Calculated properties

rhombohedral CoPdO3 in No. 146, R3 chemical order, 62% hetero-pairs by MACE-MPA-0 (machine-learned potential) → polycrystalline shear wave velocity 2.703 km s⁻¹, Debye temperature from elastic wave velocities 409.3 K
monoclinic K3TlIn2I6 in No. 8 by SevenNet-l3i5 (machine-learned potential) → polycrystalline shear wave velocity 1.016 km s⁻¹, Debye temperature from elastic wave velocities 95.14 K
trigonal MgZn7S6O2 in No. 156 by PBEsol → polycrystalline shear wave velocity 2.783 km s⁻¹, Debye temperature from elastic wave velocities 359.1 K
rhombohedral CsReCl6 in No. 148 by PBEsol → polycrystalline shear wave velocity 1.086 km s⁻¹, Debye temperature from elastic wave velocities 119.6 K
monoclinic Ag2Al2Se3Te in No. 5 by PBEsol → polycrystalline shear wave velocity 1.857 km s⁻¹, Debye temperature from elastic wave velocities 211.6 K
orthorhombic NaHg2GaS4 in No. 40 by PET-OMat-S (machine-learned potential) → polycrystalline shear wave velocity 1.547 km s⁻¹, Debye temperature from elastic wave velocities 176.6 K
tetragonal CuGaAl in No. 129 by PBEsol → polycrystalline shear wave velocity 2.961 km s⁻¹, Debye temperature from elastic wave velocities 392.9 K
monoclinic CoRhAs2P2 in No. 7 by MACE-MPA-0 (machine-learned potential) → polycrystalline shear wave velocity 3.562 km s⁻¹, Debye temperature from elastic wave velocities 473.9 K
orthorhombic Ni4InSn7 in No. 38 by PET-OMat-S (machine-learned potential) → polycrystalline shear wave velocity 2.005 km s⁻¹, Debye temperature from elastic wave velocities 249.5 K
orthorhombic TaIrCu2Ni2 in No. 44 by SevenNet-l3i5 (machine-learned potential) → polycrystalline shear wave velocity 1.818 km s⁻¹, Debye temperature from elastic wave velocities 263.4 K
rhombohedral Ca2CdSO6 in No. 148 by HSE06 → polycrystalline shear wave velocity 3.023 km s⁻¹, Debye temperature from elastic wave velocities 454.5 K
Rb2PdClF2Br in Amm2 by PBEsol → polycrystalline shear wave velocity 1.485 km s⁻¹, Debye temperature from elastic wave velocities 168.6 K
orthorhombic TiTa5NiPt in No. 25 by PET-OMat-S (machine-learned potential) → polycrystalline shear wave velocity 2.277 km s⁻¹, Debye temperature from elastic wave velocities 296.9 K
orthorhombic PtZn3 in No. 25 by HSE06 → polycrystalline shear wave velocity 2.146 km s⁻¹, Debye temperature from elastic wave velocities 294.0 K
tetragonal LuFeC2 in No. 129 by PBEsol → polycrystalline shear wave velocity 3.192 km s⁻¹, Debye temperature from elastic wave velocities 483.4 K
monoclinic VAu in No. 11 by PBEsol → polycrystalline shear wave velocity 1.592 km s⁻¹, Debye temperature from elastic wave velocities 217.3 K